First-principles data

* tetragonal lanthanum platinum gallium silicide (LaPtGa2Si) (space group I4mm, #107): DFT-r2SCAN occupation n_4s per Ga atom 1.1, mean energy of the filled gallium 4s states measured from the Fermi level -6.56 eV, occupation n_4p per Ga atom 2.0, mean energy of the filled gallium 4p states measured from the Fermi level -3.56 eV, occupation n_3p per Si atom 2.7, mean energy of the filled silicon 3p states measured from the Fermi level -3.32 eV
* Mn3Cr2Ti(PO4)6 (space group P1): r2SCAN+U occupation n_3d per Mn atom 5.0, band center ε_3d − E_VBM of occupied Mn states -3.64 eV, occupation n_3d per Cr atom 4.0, band center ε_3d − E_VBM of occupied Cr states -4.05 eV, occupation n_3d per Ti atom 1.9, band center ε_3d − E_VBM of occupied Ti states -5.73 eV
* tetragonal strontium palladium platinum silicide (Sr2PdPt4Si3) (space group P-4m2, #115): DFT-r2SCAN occupation n_4d per Pd atom 9.4, mean energy of the filled palladium 4d states measured from the Fermi level -2.76 eV, occupation n_5d per Pt atom 9.1, mean energy of the filled platinum 5d states measured from the Fermi level -3.87 eV, occupation n_3p per Si atom 3.0, mean energy of the filled silicon 3p states measured from the Fermi level -3.93 eV
* monoclinic intermetallic La5Pd5Pt2 (space group C2/m, #12): DFT-r2SCAN occupation n_5d per Pt atom 9.0, mean energy of the filled platinum 5d states measured from the Fermi level -3.34 eV
* orthorhombic Rb2ReO2F4 (space group Cmc2_1, #36): DFT-r2SCAN occupation n_4p per Rb atom 6.0, band center ε_4p − E_VBM of occupied Rb states -10.46 eV, occupation n_5d per Re atom 4.0, band center ε_5d − E_VBM of occupied Re states -6.14 eV, occupation n_2p per O atom 4.7, band center ε_2p − E_VBM of occupied O states -4.46 eV
* triclinic C10H12N2O4S (space group P-1, #2): r2SCAN+rVV10 occupation n_2p per N atom 3.8, band center ε_2p − E_VBM of occupied N states -4.75 eV, occupation n_3p per S atom 3.8, band center ε_3p − E_VBM of occupied S states -2.76 eV
* tetragonal Ba3GeS5 (space group I4/mcm, #140): r2SCAN+rVV10 occupation n_5p per Ba atom 6.0, band center ε_5p − E_VBM of occupied Ba states -12.39 eV, occupation n_4s per Ge atom 1.1, band center ε_4s − E_VBM of occupied Ge states -10.80 eV, occupation n_4p per Ge atom 2.3, occupation n_3p per S atom 5.1
* TlAsCl4 (space group P21/c): r2SCAN+rVV10 occupation n_3p per Cl atom 5.3, band center ε_3p − E_VBM of occupied Cl states -2.24 eV
* hexagonal intermetallic Pd2Cu (space group P6_3/mmc, #194): DFT-r2SCAN occupation n_4d per Pd atom 9.4, mean energy of the filled palladium 4d states measured from the Fermi level -2.40 eV, occupation n_3d per Cu atom 9.8, mean energy of the filled copper 3d states measured from the Fermi level -1.93 eV
* Na4Ca2SnAs4 (space group Cc): r2SCAN+rVV10 occupation n_5s per Sn atom 1.2, band center ε_5s − E_VBM of occupied Sn states -8.20 eV, occupation n_5p per Sn atom 2.5, occupation n_4s per As atom 1.7, band center ε_4s − E_VBM of occupied As states -9.82 eV, occupation n_4p per As atom 4.5
* hexagonal rhodium zinc germanide (RhZn2Ge) (space group P6_3/mmc, #194): DFT-r2SCAN occupation n_4p per Ge atom 3.3, mean energy of the filled germanium 4p states measured from the Fermi level -3.90 eV
* tetragonal zinc manganese tungsten nitride (Zn2MnWN4) (space group I-42m, #121): DFT-r2SCAN occupation n_3d per Zn atom 9.9, band center ε_3d − E_VBM of occupied Zn states -6.83 eV, occupation n_3d per Mn atom 5.2, band center ε_3d − E_VBM of occupied Mn states -2.71 eV, occupation n_5d per W atom 3.6, band center ε_5d − E_VBM of occupied W states -5.08 eV
* tetragonal lanthanum sulfide (La10S19) (space group P4_2/n, #86): DFT-r2SCAN occupation n_5d per La atom 1.8, occupation n_4f per La atom 0.2, band center ε_4f − E_VBM of occupied La states -1.78 eV, occupation n_3p per S atom 4.6, band center ε_3p − E_VBM of occupied S states -2.47 eV
* monoclinic intermetallic SrMg9In3 (space group C2/m, #12): DFT-r2SCAN occupation n_5s per In atom 1.6, mean energy of the filled indium 5s states measured from the Fermi level -5.75 eV, occupation n_5p per In atom 3.5, mean energy of the filled indium 5p states measured from the Fermi level -2.69 eV
* LaCoIrSn2 (space group P4/nmm): DFT-r2SCAN occupation n_5d per Ir atom 8.1, mean energy of the filled iridium 5d states measured from the Fermi level -2.67 eV, occupation n_5s per Sn atom 1.4, mean energy of the filled tin 5s states measured from the Fermi level -7.85 eV, occupation n_5p per Sn atom 2.8, mean energy of the filled tin 5p states measured from the Fermi level -3.17 eV
* triclinic C12H20AuN3Se (space group P-1, #2): r2SCAN+rVV10 occupation n_2p per C atom 2.9, band center ε_2p − E_VBM of occupied C states -4.58 eV, occupation n_4p per Se atom 4.3, band center ε_4p − E_VBM of occupied Se states -2.14 eV
* C3H8NaO6P (space group P21/c): r2SCAN+rVV10 occupation n_1s per H atom 0.6, band center ε_1s − E_VBM of occupied H states -5.65 eV, occupation n_2p per C atom 2.6, band center ε_2p − E_VBM of occupied C states -5.18 eV, occupation n_3p per P atom 1.7, band center ε_3p − E_VBM of occupied P states -5.22 eV
* LaMnRuGe2 (space group I-4m2): DFT-r2SCAN occupation n_4d per Ru atom 7.4, mean energy of the filled ruthenium 4d states measured from the Fermi level -2.28 eV, occupation n_4s per Ge atom 1.4, mean energy of the filled germanium 4s states measured from the Fermi level -9.09 eV, occupation n_4p per Ge atom 2.9, mean energy of the filled germanium 4p states measured from the Fermi level -3.12 eV
* monoclinic intermetallic Hf3Ti2Bi4 (space group C2/m, #12): DFT-r2SCAN occupation n_5d per Hf atom 3.1, mean energy of the filled hafnium 5d states measured from the Fermi level -2.17 eV, occupation n_3d per Ti atom 2.9, mean energy of the filled titanium 3d states measured from the Fermi level -1.47 eV, occupation n_6s per Bi atom 1.6, mean energy of the filled bismuth 6s states measured from the Fermi level -11.58 eV
* tetragonal yttrium iridium oxide (Y2IrO6) (space group P4_2/mnm, #136): DFT-r2SCAN occupation n_4d per Y atom 1.1, band center ε_4d − E_VBM of occupied Y states -3.30 eV, occupation n_5d per Ir atom 6.0, band center ε_5d − E_VBM of occupied Ir states -5.08 eV, occupation n_2p per O atom 4.9, band center ε_2p − E_VBM of occupied O states -2.84 eV
* CaAl2Si2O8 (space group P-3c1): DFT-r2SCAN occupation n_3p per Al atom 0.7, band center ε_3p − E_VBM of occupied Al states -3.62 eV, occupation n_3p per Si atom 0.9, band center ε_3p − E_VBM of occupied Si states -4.12 eV, occupation n_2p per O atom 5.2, band center ε_2p − E_VBM of occupied O states -2.53 eV
* tetragonal zirconium palladium arsenide (ZrPd5As) (space group P4/mmm, #123): DFT-r2SCAN occupation n_4d per Zr atom 2.7, mean energy of the filled zirconium 4d states measured from the Fermi level -3.60 eV, occupation n_4d per Pd atom 9.2, mean energy of the filled palladium 4d states measured from the Fermi level -3.68 eV, occupation n_4s per As atom 1.6, mean energy of the filled arsenic 4s states measured from the Fermi level -12.20 eV
* rhombohedral potassium sodium thallium fluoride (KNa2TlF6) (space group R3, #146): DFT-r2SCAN occupation n_3p per K atom 6.0, band center ε_3p − E_VBM of occupied K states -9.22 eV, occupation n_6s per Tl atom 0.7, band center ε_6s − E_VBM of occupied Tl states -4.07 eV, occupation n_6p per Tl atom 0.5, band center ε_6p − E_VBM of occupied Tl states -1.95 eV
* monoclinic potassium thallium molybdenum fluoride (K2TlMoF6) (space group P2_1/c, #14): r2SCAN+U occupation n_3p per K atom 6.0, band center ε_3p − E_VBM of occupied K states -12.53 eV, occupation n_6s per Tl atom 1.9, band center ε_6s − E_VBM of occupied Tl states -3.53 eV, occupation n_6p per Tl atom 0.4, band center ε_6p − E_VBM of occupied Tl states -4.57 eV